With HSE06, we obtain for V2TaSn in Cmcm an enthalpy of formation of -0.15 eV atom⁻¹.
Calculations on Ba3Au4 in Cmcm with r2SCAN yield an enthalpy of formation of -0.76 eV atom⁻¹.
Calculations on Ni8Cu3 in C2/m with PBEsol yield an enthalpy of formation of 0.03 eV atom⁻¹.
Calculations on Y8ON in C2 (1 + 1 superlattice) with vdW-DF-cx (remark: doubtful: it includes the strain energy of another functional's geometry) yield an enthalpy of formation of -0.89 eV atom⁻¹.